Q: What does DFT (r2SCAN) give for NaYCo$_4$O$_8$ [F$\bar{4}$3m] (-2% biaxial strain in the (001) plane)?
A: The volume is 10.4 Å3/atom.

Q: What does hybrid DFT (HSE06) give for CsRbN$_3$I [P42$_1$2]?
A: The volume is 29.5 Å3/atom.

Task: estimate the DFT (r2SCAN) result for YCoGa$_3$Ge [I4mm].
Answer: volume 17.2 Å3/atom

Q: What does DFT (r2SCAN) give for MgLa$_3$Al$_2$ [P4/mmm]?
A: The volume is 29.0 Å3/atom.

Task: estimate the DFT (r2SCAN) result for In$_5$N$_2$PAs$_2$ [Cm].
Answer: volume 21.9 Å3/atom

Q: What does DFT (r2SCAN) give for NbCuAl [Amm2]?
A: The volume is 14.5 Å3/atom.

Task: estimate the r2SCAN+U result for TlSr$_2$CoO$_5$ [Cmc2$_1$].
Answer: volume 14.0 Å3/atom

Q: What does DFT (r2SCAN) give for Ti5VPt2 [P-4m2]?
A: The volume is 15.5 Å3/atom.